YAlNb2O8 [C2]
functional: MS2
remark: doubtful: it includes the strain energy of another functional's geometry
formation energy: -3.10 eV atom⁻¹

B20 RhSn, at a temperature of 300 K
functional: r2SCAN
third- to second-order force ratio F3/F2 in percent at classical thermal displacements: 18
100 × τ_4ph⁻¹/τ_total⁻¹ for heat-carrying modes: 8
Wigner coherence term as a percentage of total κL: 5